Simulation summary

At the DFT-r2SCAN level, the scandium indium aluminum nitride Sc<sub>3</sub>InAlN<sub>5</sub> in R3m (at 6 gigapascals) shows a change in cell volume of -2.593 %.
According to DFT-r2SCAN, the calcium silver copper silicide CaAgCuSi<sub>2</sub> in I-4m2 (at 3 gigapascals) has a change in cell volume of -3.035 %.